r²SCAN gives Co3 Mn1 Ta2 (R-3m) a reflectance at 450 nm of 57 %, a reflectance at 550 nm of 60 %, a reflectance at 633 nm of 63 % and a reflectance at 650 nm of 64 %. r2SCAN+rVV10 gives Se2 Zr3 (I4/mmm) a reflectance at 450 nm of 33 %, a reflectance at 550 nm of 40 %, a reflectance at 633 nm of 42 % and a reflectance at 650 nm of 43 %. r²SCAN predicts that Cu1 Fe1 In2 Rh4 (P4/mmm) has a reflectance at 450 nm of 57 %, a reflectance at 550 nm of 59 %, a reflectance at 633 nm of 59 % and a reflectance at 650 nm of 59 %. r²SCAN predicts that Al1 Co1 Ga4 (I4/mcm) has a reflectance at 450 nm of 60 %, a reflectance at 550 nm of 62 %, a reflectance at 633 nm of 62 % and a reflectance at 650 nm of 62 %.